Simulation summary

DFT (r2SCAN) run on LiScPdGe in F-43m finished: rms atomic displacement of lithium per Cartesian direction at 298 K = 0.119 Å, rms atomic displacement of scandium per Cartesian direction at 298 K = 0.079 Å, rms atomic displacement of palladium per Cartesian direction at 298 K = 0.084 Å, rms atomic displacement of germanium per Cartesian direction at 298 K = 0.077 Å
DFT (r2SCAN) run on Cu3CrSe4 in P-43m finished: rms atomic displacement of copper per Cartesian direction at 298 K = 0.126 Å, rms atomic displacement of chromium per Cartesian direction at 298 K = 0.095 Å, rms atomic displacement of selenium per Cartesian direction at 298 K = 0.109 Å
DFT (r2SCAN) run on Al2V5C3 in No. 166 finished: rms atomic displacement of vanadium per Cartesian direction at 298 K = 0.051 Å, rms atomic displacement of aluminum per Cartesian direction at 298 K = 0.071 Å, rms atomic displacement of carbon per Cartesian direction at 298 K = 0.058 Å
DFT (r2SCAN) run on IrSbS in No. 29 finished: rms atomic displacement of iridium per Cartesian direction at 298 K = 0.052 Å, rms atomic displacement of antimony per Cartesian direction at 298 K = 0.056 Å, rms atomic displacement of sulfur per Cartesian direction at 298 K = 0.062 Å
DFT (r2SCAN) run on NiCu4Si2S7 in No. 1 finished: rms atomic displacement of copper per Cartesian direction at 298 K = 0.116 Å, rms atomic displacement of nickel per Cartesian direction at 298 K = 0.096 Å, rms atomic displacement of silicon per Cartesian direction at 298 K = 0.082 Å, rms atomic displacement of sulfur per Cartesian direction at 298 K = 0.087 Å
r2SCAN+U run on VGaZnO4 in No. 12 finished: rms atomic displacement of zinc per Cartesian direction at 298 K = 0.072 Å, rms atomic displacement of gallium per Cartesian direction at 298 K = 0.064 Å, rms atomic displacement of vanadium per Cartesian direction at 298 K = 0.061 Å, rms atomic displacement of oxygen per Cartesian direction at 298 K = 0.070 Å
r2SCAN+U run on Mn2Ba2O5 in No. 55 finished: rms atomic displacement of barium per Cartesian direction at 298 K = 0.071 Å, rms atomic displacement of manganese per Cartesian direction at 298 K = 0.060 Å, rms atomic displacement of oxygen per Cartesian direction at 298 K = 0.082 Å
DFT (r2SCAN) run on Cr3GaZn2Se8 in No. 166 finished: rms atomic displacement of zinc per Cartesian direction at 298 K = 0.098 Å, rms atomic displacement of gallium per Cartesian direction at 298 K = 0.103 Å, rms atomic displacement of chromium per Cartesian direction at 298 K = 0.080 Å, rms atomic displacement of selenium per Cartesian direction at 298 K = 0.083 Å
DFT (r2SCAN) run on CrAlZnS4 in No. 74 finished: rms atomic displacement of zinc per Cartesian direction at 298 K = 0.088 Å, rms atomic displacement of aluminum per Cartesian direction at 298 K = 0.083 Å, rms atomic displacement of chromium per Cartesian direction at 298 K = 0.072 Å, rms atomic displacement of sulfur per Cartesian direction at 298 K = 0.076 Å
r2SCAN+U run on NiMgO2 in No. 123 finished: rms atomic displacement of magnesium per Cartesian direction at 298 K = 0.063 Å, rms atomic displacement of nickel per Cartesian direction at 298 K = 0.058 Å, rms atomic displacement of oxygen per Cartesian direction at 298 K = 0.064 Å
DFT (r2SCAN) run on AlGaZnO4 in No. 74 finished: rms atomic displacement of zinc per Cartesian direction at 298 K = 0.067 Å, rms atomic displacement of gallium per Cartesian direction at 298 K = 0.059 Å, rms atomic displacement of aluminum per Cartesian direction at 298 K = 0.060 Å, rms atomic displacement of oxygen per Cartesian direction at 298 K = 0.064 Å
r2SCAN+U run on Mn2TiO4 in P4322 finished: rms atomic displacement of manganese per Cartesian direction at 298 K = 0.083 Å, rms atomic displacement of titanium per Cartesian direction at 298 K = 0.073 Å, rms atomic displacement of oxygen per Cartesian direction at 298 K = 0.080 Å